Calculated properties

According to r²SCAN with the gap of HSE06, with independent particles, lutetium disilicate (Lu$_{2}$Si$_{2}$O$_{7}$) (P4$_{1}$2$_{1}$2) has a largest principal refractive index in the long-wavelength limit of 1.79 and a Wemple–DiDomenico oscillator energy of 12.8 eV.
At the r²SCAN with the gap of HSE06, with independent particles level, Mg$_{2}$Li$_{2}$S$_{3}$ (Imm2) shows a largest principal refractive index in the long-wavelength limit of 1.96 and a Wemple–DiDomenico oscillator energy of 8.2 eV.